Computed values

| crystal | symmetry | functional | remark | result |
|---|---|---|---|---|
| Hf3Zr2Mn | Cmmm, no. 65 | r2SCAN | - | volume of the conventional unit cell 246.1 Å³; number of atoms in the cell 12; volume per atom 20.51 Å³ |
| TmZn | Pm-3m, no. 221 | PBEsol | - | conventional cell volume (Z = 1) 41.38 Å³ |
| Gd7Rh3 | P63mc | r2SCAN | - | unit-cell volume (20 atoms) 527.4 Å³ |
| AlB5N3As3 | Amm2, no. 38 | GFN1-xTB (tight binding) | doubtful: it relaxed to a cell whose proportions differ from the given one's by over 8% | unit cell volume 301.0 Å³; number of formula units Z 2 |
| Hf4ZnGaC2 | P-6m2, no. 187 | r2SCAN | - | unit cell volume 130.2 Å³; number of formula units Z 1; volume per atom 16.27 Å³ |
| V3CP | Cmcm, no. 63 | r2SCAN | - | unit cell volume (Z = 4) 223.8 Å³ |
| Mn3Ir2Se8 | C2/m | MACE-MPA-0 (machine-learned potential) | not the ground state | cell volume V (Z = 2) 586.6 Å³ |
| Sn2SiGeO8 | Pmmm | rigid-ion Morse (force field) | - | volume of the unit cell 125.1 Å³; number of atoms in the cell 12; volume per atom 10.42 Å³ |
| RuSi2 | Fm-3m, no. 225 | r2SCAN | - | cell volume V (12 atoms) 179.7 Å³ |
| La2WN4 | Fddd, no. 70 | PET-MAD-S 1.6+D3(BJ) (machine-learned potential) | - | unit cell volume (Z = 8) 940.8 Å³; volume per atom 16.80 Å³ |
| U2CP | R-3m, no. 166 | r2SCAN | - | cell volume V (hexagonal axes) 230.5 Å³; number of atoms in the cell 12; volume per atom 19.21 Å³ |
| Mg6CdZnO8 | P4/mmm, no. 123 | HSE06 | - | unit cell volume 159.6 Å³; number of formula units Z 1 |
| Li8Sn | I4/mmm, no. 139 | r2SCAN | - | unit cell volume 353.4 Å³; number of atoms in the cell 18; volume per atom 19.63 Å³ |
| ScTaAu8 | P4/m, no. 83 | PBEsol | - | unit cell volume 172.1 Å³; number of atoms in the cell 10 |
| ScTaO4 (scandium orthotantalate) | P-4m2, no. 115 | LDA | - | unit cell volume (Z = 1) 60.48 Å³ |
| CoGe2S4 | C2, no. 5 | r2SCAN | - | unit-cell volume (Z = 2) 314.0 Å³ |
| Ba3SrBi2O | Immm, no. 71 | PBEsol+D3 | - | volume of the conventional unit cell (14 atoms) 475.5 Å³ |
| Sr7Fe2O10 | I4/mmm | r²SCAN+U | - | unit cell volume (38 atoms) 589.4 Å³ |
| hcp metallic silver | - | PBE+rVV10L | - | conventional cell volume 34.92 Å³; number of atoms in the cell 2 |
| LuSbSe | I4/mmm, no. 139 | SevenNet-0 (machine-learned potential) | - | unit-cell volume 299.8 Å³; number of formula units Z 4 |
| CsNbB2O6 | Cm | r2SCAN | - | cell volume V 297.8 Å³; number of atoms in the cell 20 |
| Y2MgCu2 | P4/mbm, no. 127 | r2SCAN | - | unit cell volume (10 atoms) 215.8 Å³; volume per atom 21.58 Å³ |
| CoNiZnSn | F-43m, no. 216 | r2SCAN | doubtful | cell volume (Z = 4) 217.3 Å³; volume per atom 13.58 Å³ |
| TaW3S5Te3 | Pm, no. 6 | r²SCAN+D3(BJ) | - | cell volume 252.2 Å³; number of formula units Z 1 |